Simulation summary

PBE0 run on orthorhombic Ba2Al6O11 in Pnnm finished: atomic volume = 12.5 Å³/atom
r2SCAN + spin-orbit coupling run on monoclinic KCu3Se2 in C2/m, hole transport (remark: The undoped crystal's own electrons and holes change the coefficient by 10 μV/K or more up to 10¹⁹ per cm³ at 600 K and up to 10²⁰ at 900 K, and the second set's often at heavier doping and lower temperature too. Those values, of which some even have their sign reversed, hang on the gap, and on giving electrons and holes the same relaxation time. r2SCAN usually makes a gap too narrow. HSE06 gives these bands a gap of 1.02 eV) finished: 300 K Seebeck coefficient when doped to 1e+18 carriers per cubic centimeter = 583 μV/K, 300 K Seebeck coefficient when doped to 1e+19 carriers per cubic centimeter = 386 μV/K, 300 K Seebeck coefficient when doped to 1e+20 carriers per cubic centimeter = 192 μV/K, 300 K Seebeck coefficient when doped to 1e+21 carriers per cubic centimeter = 64 μV/K